{"compound": "Sc2AgSn", "space_group": "F-43m", "method": "DFT-LDA", "volume of the conventional unit cell (Z = 4) [Å³]": 316.7, "volume per atom [Å³]": 19.80}
{"compound": "RbCu4HgP2", "space_group": "I4/mmm", "method": "r2SCAN meta-GGA", "cell volume V [Å³]": 391.5, "number of formula units Z": 2}
{"compound": "trigonal In2GaSb2As", "space_group": "No. 156", "method": "DFT (PBE)", "unit cell volume (Z = 1) [Å³]": 192.4, "volume per atom [Å³]": 32.07}
{"compound": "orthorhombic Cu4O", "space_group": "No. 51", "method": "r2SCAN meta-GGA", "volume of the unit cell (10 atoms) [Å³]": 116.7}
{"compound": "cubic Mg3HgTe4", "space_group": "No. 215", "method": "SG4", "cell volume V [Å³]": 268.3, "number of atoms in the cell": 8, "volume per atom [Å³]": 33.54}
{"compound": "orthorhombic NaCd2GaSe2S2", "space_group": "No. 42", "method": "r2SCAN meta-GGA", "cell volume V [Å³]": 828.5, "number of formula units Z": 4}
{"compound": "LaScSi", "space_group": "P4/nmm", "method": "LAK", "conventional cell volume (Z = 2) [Å³]": 157.7}
{"compound": "tetragonal LaPt2Cd2", "space_group": "No. 139", "method": "DFT (PBEsol)", "cell volume (10 atoms) [Å³]": 213.1, "volume per atom [Å³]": 21.31}
{"compound": "orthorhombic Ag3Au3TaNbS8", "space_group": "No. 21", "method": "BLYP", "cell volume V [Å³]": 986.8, "number of formula units Z": 2, "volume per atom [Å³]": 30.84}
{"compound": "NaGe3N4", "space_group": "Pbca", "method": "r2SCAN+rVV10", "unit cell volume (64 atoms) [Å³]": 800.6, "volume per atom [Å³]": 12.51}
{"compound": "tetragonal Pb3SnRu2O9", "space_group": "No. 123", "method": "SevenNet-0 (machine-learned potential)", "unit cell volume (15 atoms) [Å³]": 198.9}
{"compound": "Hg4SeS2Te", "space_group": "Pm", "method": "SevenNet-l3i5+D3(BJ) (machine-learned potential)", "unit-cell volume [Å³]": 227.0, "number of atoms in the cell": 8, "volume per atom [Å³]": 28.38}
{"compound": "cubic Co21Ga2B6", "space_group": "No. 225", "method": "r2SCAN meta-GGA", "cell volume [Å³]": 1123, "number of formula units Z": 4}
{"compound": "trigonal TlPbBiF6", "space_group": "No. 147", "method": "r2SCAN meta-GGA", "cell volume (Z = 2) [Å³]": 286.4}
{"compound": "orthorhombic W6Mo", "space_group": "No. 69", "method": "EAM (force field)", "volume of the conventional unit cell (28 atoms) [Å³]": 443.7}
{"compound": "ilmenite-type MnGeO3", "space_group": "R-3", "method": "rigid-ion Morse (force field)", "volume of the conventional unit cell (hexagonal axes) [Å³]": 316.0, "number of formula units Z": 6, "volume per atom [Å³]": 10.53}
{"compound": "hexagonal Zr4GaSnC2", "space_group": "No. 187", "method": "r2SCAN meta-GGA", "volume of the unit cell [Å³]": 140.2, "number of atoms in the cell": 8}
{"compound": "monoclinic C2H4As4", "space_group": "No. 9", "method": "PET-MAD-S 1.6+D3(BJ) (machine-learned potential)", "unit cell volume [Å³]": 627.9, "number of formula units Z": 4}
{"compound": "monoclinic C3FN", "space_group": "No. 11", "method": "r2SCAN+D3(BJ)", "unit-cell volume [Å³]": 149.9, "number of formula units Z": 2}
{"compound": "RuSbTe4", "space_group": "P21/m", "method": "r2SCAN+rVV10", "unit cell volume (Z = 8) [Å³]": 1352}
{"compound": "ZrZnGe", "space_group": "Pnma", "method": "r2SCAN meta-GGA", "volume of the conventional unit cell [Å³]": 205.0, "number of atoms in the cell": 12}
{"compound": "cristobalite-type BPO4", "space_group": "I-4", "method": "revTPSS", "unit cell volume [Å³]": 129.7, "number of formula units Z": 2, "volume per atom [Å³]": 10.81}
{"compound": "VCr", "space_group": "Pm-3m", "method": "r2SCAN meta-GGA", "unit-cell volume (2 atoms) [Å³]": 25.50}
{"compound": "trigonal BeBON", "space_group": "No. 156", "method": "DFT (PBE)", "conventional cell volume (4 atoms) [Å³]": 25.84}
{"compound": "Na3LiH4", "space_group": "Pm-3m", "method": "MS2", "cell volume V [Å³]": 98.40, "number of atoms in the cell": 8}
{"compound": "HfTi3O8", "space_group": "Immm", "method": "GFN1-xTB (tight binding)", "unit-cell volume [Å³]": 232.9, "number of atoms in the cell": 24}
{"compound": "orthorhombic CaZnHf2N4", "space_group": "No. 63", "method": "r2SCAN meta-GGA", "volume of the conventional unit cell [Å³]": 400.0, "number of formula units Z": 4}
{"compound": "orthorhombic Na2Au2TeSe", "space_group": "No. 38", "method": "vdW-DF", "volume of the conventional unit cell [Å³]": 326.6, "number of atoms in the cell": 12}
{"compound": "AgIr3", "space_group": "Pm-3m", "method": "DFT (PBEsol)", "unit cell volume (Z = 1) [Å³]": 58.48}
{"compound": "trigonal InAlPAs", "space_group": "No. 156", "method": "DFT-LDA", "cell volume V (4 atoms) [Å³]": 95.37, "volume per atom [Å³]": 23.84}
{"compound": "cubic Cu4NH", "space_group": "No. 215", "method": "PET-OMat-S (machine-learned potential)", "unit cell volume (6 atoms) [Å³]": 65.37}
{"compound": "MoO3-II", "method": "rev-vdW-DF2", "unit cell volume [Å³]": 102.0, "number of formula units Z": 2}